{"formula": "Hg₃Li", "sg": "P6₃/mmc, #194", "case": "silver-for-lithium substitution, 1 in every 6 substituted", "xc": "PET-OMat-S (machine-learned potential)", "substitution energy [eV]": 1.18}